DFT results

- Tb2CuGe4O12 in P-1, no. 2: hybrid DFT (HSE06) (remark: 4f moments left out; the magnetic order is undecided) total spin moment 0.00 μB per formula unit
- InFeAc$_{2}$O$_{6}$ in C2/m, #12: r2SCAN+U magnetic moment 0.00 μB per formula unit
- IrMnO$_{4}$ in C2/m, #12: DFT-LDA (remark: another spin order may be lower) net magnetic moment 2.35 μB per formula unit
- Au$_{3}$Tm$_{3}$Sb$_{4}$ in I-43d, #220: hybrid DFT (HSE06) (remark: 4f moments left out) net moment 0.00 μB/formula unit
- Sn$_{8}$TiHf$_{7}$O$_{32}$ in Fmmm, #69: r2SCANh total magnetic moment 0.00 μB per formula unit
- Hf$_{2}$N in Pnnm, #58: DFT (r2SCAN) magnetic moment 0.00 μB/formula unit
- VZrO$_{4}$ in P2/c, #13: r2SCAN+U total spin moment 0.00 μB per formula unit
- FeCoO$_{2}$ in C2/m, #12: PBE+U magnetic moment per formula unit 0.00 μB
- Y15Bi4Mg5AsSe15 in P4/mmm: r2SCAN+rVV10 total magnetic moment per formula unit 0.00 Bohr magnetons
- Ga$_{2}$MgTe$_{2}$Se$_{2}$ in P1, #1: DFT (r2SCAN) magnetic moment per formula unit 0.00 μB
- PdRhNb$_{6}$ in Pm-3, #200: DFT (r2SCAN) total magnetic moment 0.00 μB per formula unit
- Li2RhPb in P4/nmm: DFT (r2SCAN) net moment per formula unit 0.00 μB
- NiPtCo$_{2}$Cu$_{2}$ in P4/mmm, #123: DFT (PBEsol) (remark: another spin order may be lower) net moment per formula unit 3.95 μB
- VSnSe$_{2}$Te$_{2}$ in P3m1, #156: DFT (PBEsol) (remark: another spin order may be lower) total magnetic moment 0.87 μB/formula unit
- Sc20Zr7N26 in R-3m: DFT (r2SCAN) total spin moment 0.00 μB per formula unit
- Rh$_{2}$Hf$_{3}$C$_{2}$ in I4/mmm, #139: DFT (r2SCAN) M$_{tot}$ 0.00 μB per formula unit